Task: estimate the GGA-PBEsol result for Zn3Cd3SeTe5 in P3m1.
Answer: bulk modulus 46 GPa

Q: What does r²SCAN with HSE06 band edges give for a lithium substitutional on zinc (Li_Zn) in ZnSc₂O₄ spinel (defect formation energy minimized over growth conditions)?
A: The formation energy with Fermi level in mid gap is 0.26 eV.

Task: estimate the r²SCAN+rVV10 shifted to the HSE06 gap result for La2Zr2O5Te2 in I4/mmm.
Answer: computed onset above band gap 0.59 eV, onset of direct absorption at 10 per μm 3.33 eV, direct absorption at 589 nm 0.13 per μm and efficiency of an ideal solar cell 0.5 μm thick by direct absorption 13.2 %

Q: What does HSE06 + spin-orbit coupling give for holes in Ta₂NiSe₇ in C2/m?
A: The Seebeck coefficient at 600 K (doping 1e+18 per cm³) is -3 μV/K, the Seebeck coefficient at 600 K (doping 1e+19 per cm³) is -2 μV/K, the Seebeck coefficient at 600 K (doping 1e+20 per cm³) is 5 μV/K and the Seebeck coefficient at 600 K (doping 1e+21 per cm³) is 46 μV/K.

Q: What does r²SCAN give for AuRu(SO4)2 in P-1?
A: The formation energy is -1.05 eV/atom.

Task: estimate the PET-MAD-S 1.6 (machine-learned potential) result for In₂Te in C2/m (remark: doubtful).
Answer: volume 30.6 Å³/atom

Task: estimate the HSE06 result for a nitrogen substitutional on oxygen (N_O) in Ti₃W(PO₄)₆ in R3 (site 9b, x/a = 0.18, y/b = 0.72, z/c = 0.83).
Answer: transition level above valence band (+1/0) 1.73 eV, transition level below conduction band (+1/0) 2.20 eV, transition level above valence band (0/-1) 2.22 eV and transition level below conduction band (0/-1) 1.71 eV

Task: estimate the GGA-PBEsol result for Ti₂TaSn in P4₂/mmc.
Answer: density of states within about 0.2 eV of the Fermi level 1.630 states/eV per atom